Ra₂NbVO₆ in I4/mmm / r²SCAN+U / E_hull 18 meV per atom / density ρ 8.30 g/cm^3 / DFT+SOC formation energy -3.040 eV per atom
Rb₃UPu₂Te₆ in C2/m / r²SCAN+rVV10 / E_hull 1 meV per atom / E_coh 3.97 eV per atom / density ρ 6.24 g/cm^3
C₁₂H₁₇ClN₄O in P-1 / r²SCAN+rVV10 / E_hull 189 meV per atom / E_coh 4.61 eV per atom / density ρ 1.45 g/cm^3
BiIn2GaSe6 in C2/c / r²SCAN+rVV10 / E_hull 73 meV per atom / E_coh 3.26 eV per atom / density ρ 5.67 g/cm^3 / DFT+SOC formation energy -0.523 eV per atom
Li2CdP4O12 in Pnma / DFT-r2SCAN / E_hull 4 meV per atom / E_coh 5.05 eV per atom / density ρ 3.23 g/cm^3
trigonal iron thiogallate / r²SCAN+rVV10 / E_hull 27 meV per atom / density ρ 3.85 g/cm^3
Sr₂SnTe₄ in Ama2 / r²SCAN+rVV10 / E_hull 48 meV per atom / E_coh 3.68 eV per atom / density ρ 5.17 g/cm^3 / DFT+SOC formation energy -1.196 eV per atom
Ag₂AlAsSe₄ in I-4 / r²SCAN+rVV10 / E_hull 127 meV per atom / E_coh 3.29 eV per atom / density ρ 5.08 g/cm^3
Cs2Pr2PaS6 in C2/m / r²SCAN+rVV10 (remark: 4f levels left out) / E_hull 24 meV per atom / density ρ 4.38 g/cm^3 / total magnetic moment without the 4f contribution 1 μB per formula unit / DFT+SOC formation energy -2.048 eV per atom
rubidium fluorosulfite in P2₁/m / DFT-r2SCAN / E_hull 53 meV per atom / E_coh 3.97 eV per atom / density ρ 2.92 g/cm^3
Mg30FeVO32 in P4/mmm / r²SCAN+U / E_hull 15 meV per atom / density ρ 3.74 g/cm^3
LaSe2 in P21/c / r²SCAN+rVV10 / E_hull 0.0 meV per atom / E_coh 5.25 eV per atom / density ρ 6.33 g/cm^3